First-principles data

Calculations on CB electrons in monoclinic calcium magnesium tungstate (#14) with HSE06+SOC yield a Seebeck coefficient at 600 K (doping 1e+18 per cm³) of -725 μV/K, a Seebeck coefficient at 600 K (doping 1e+19 per cm³) of -528 μV/K, a Seebeck coefficient at 600 K (doping 1e+20 per cm³) of -336 μV/K and a Seebeck coefficient at 600 K (doping 1e+21 per cm³) of -173 μV/K.

Calculations on free holes in δ-alumina trihydrate with r2SCAN+SOC (remark: The holes are so heavy that they may hop rather than move in bands, which the calculation assumes) yield a Seebeck coefficient at 600 K (doping 1e+18 per cm³) of 886 μV/K, a Seebeck coefficient at 600 K (doping 1e+19 per cm³) of 688 μV/K, a Seebeck coefficient at 600 K (doping 1e+20 per cm³) of 490 μV/K and a Seebeck coefficient at 600 K (doping 1e+21 per cm³) of 292 μV/K.

Calculations on CB electrons in monoclinic YTa3N6 (#11) with HSE06+SOC yield a Seebeck coefficient at 600 K (doping 1e+18 per cm³) of -550 μV/K, a Seebeck coefficient at 600 K (doping 1e+19 per cm³) of -352 μV/K, a Seebeck coefficient at 600 K (doping 1e+20 per cm³) of -165 μV/K and a Seebeck coefficient at 600 K (doping 1e+21 per cm³) of -32 μV/K.

Calculations on CB electrons in orthorhombic CN (#58) with HSE06+SOC yield a Seebeck coefficient at 600 K (doping 1e+18 per cm³) of -699 μV/K, a Seebeck coefficient at 600 K (doping 1e+19 per cm³) of -501 μV/K, a Seebeck coefficient at 600 K (doping 1e+20 per cm³) of -304 μV/K and a Seebeck coefficient at 600 K (doping 1e+21 per cm³) of -119 μV/K.

Calculations on electrons in stibnite Sb2S3 (Pnma) with r2SCAN+SOC yield a Seebeck coefficient at 600 K (doping 1e+18 per cm³) of -607 μV/K, a Seebeck coefficient at 600 K (doping 1e+19 per cm³) of -409 μV/K, a Seebeck coefficient at 600 K (doping 1e+20 per cm³) of -214 μV/K and a Seebeck coefficient at 600 K (doping 1e+21 per cm³) of -50 μV/K.

Calculations on free holes in trigonal GST225 with HSE06+SOC yield a Seebeck coefficient at 600 K (doping 1e+18 per cm³) of 273 μV/K, a Seebeck coefficient at 600 K (doping 1e+19 per cm³) of 300 μV/K and a Seebeck coefficient at 600 K (doping 1e+20 per cm³) of 178 μV/K.

Calculations on CB electrons in rhombohedral BiGa3(BO3)4 (#155) with HSE06+SOC yield a Seebeck coefficient at 600 K (doping 1e+18 per cm³) of -766 μV/K, a Seebeck coefficient at 600 K (doping 1e+19 per cm³) of -568 μV/K, a Seebeck coefficient at 600 K (doping 1e+20 per cm³) of -369 μV/K and a Seebeck coefficient at 600 K (doping 1e+21 per cm³) of -169 μV/K.

Calculations on holes in Sc2(CO3)3 (I213) with r2SCAN+SOC (remark: The holes are so heavy that they may hop rather than move in bands, which the calculation assumes) yield a Seebeck coefficient at 600 K (doping 1e+18 per cm³) of 853 μV/K, a Seebeck coefficient at 600 K (doping 1e+19 per cm³) of 655 μV/K, a Seebeck coefficient at 600 K (doping 1e+20 per cm³) of 456 μV/K and a Seebeck coefficient at 600 K (doping 1e+21 per cm³) of 255 μV/K.